Within DFT-r2SCAN, SrLu3AlSiO9 in P21/c, No. 14 is found to have a unit cell volume of 793.8 Å³ and a number of formula units Z of 4.
Mn6Ge5 in C2/m, No. 12 was studied in DFT-r2SCAN, where its unit cell volume equals 655.2 Å³ and its number of atoms in the cell equals 44.
CaPd4Al in P4/mmm, No. 123 was studied in DFT-r2SCAN, where its volume of the conventional unit cell (Z = 2) equals 193.6 Å³.
Hf5PtBi2 in I4/mcm, No. 140 was studied in r2SCAN+rVV10, where its volume of the unit cell equals 683.2 Å³ and its number of atoms in the cell equals 32.
ScRu6P4 in P-6m2 was studied in DFT-r2SCAN, where its unit cell volume equals 149.9 Å³, its number of atoms in the cell equals 11 and its volume per atom equals 13.63 Å³.
Within DFT-r2SCAN, Ca5P8 in C2/m, No. 12 is found to have a unit cell volume of 585.0 Å³ and a number of formula units Z of 2.
Within r2SCAN+D3(BJ), Al2NP in P-6m2 is found to have a unit cell volume of 82.25 Å³ and a number of atoms in the cell of 4.
HfMo2N4 in Pnnm, No. 58 was studied in DFT-r2SCAN, where its unit-cell volume equals 157.5 Å³ and its number of formula units Z equals 2.